Formula	Space group	Method	Remark	Result
monoclinic MnAsSe3	C2/m	r²SCAN+rVV10	-	unit cell volume 492.0 Å³; number of atoms in the cell 20
cubic Ca6Sc2O	Fm-3m	vdW-DF3-opt1	-	unit cell volume (Z = 4) 1058 Å³; volume per atom 29.40 Å³
monoclinic ZrTa2Nb3N6	Cm	PET-MAD-S 1.6 (machine-learned potential)	-	unit cell volume 260.6 Å³; number of atoms in the cell 24; volume per atom 10.86 Å³
orthorhombic Fe2CoNi5	Cmmm	DFT-HSE06	-	unit cell volume 182.7 Å³; number of formula units Z 2
cubic MnRuPt6	Fm-3m	SevenNet-l3i5 (machine-learned potential)	-	unit cell volume (Z = 4) 485.5 Å³
orthorhombic Nb11Mo	Cmmm	vdW-DF3-opt2	-	unit cell volume (Z = 2) 421.2 Å³
CoPtF6	R-3	r²SCAN+U	-	unit cell volume (hexagonal axes) 295.9 Å³; number of atoms in the cell 24; volume per atom 12.33 Å³
orthorhombic ordered InTe0.5S0.5	Pmn2_1	DFT-r2SCAN	doubtful: it relaxed to a cell whose proportions differ from the given one's by over 8%	unit cell volume (8 atoms) 240.7 Å³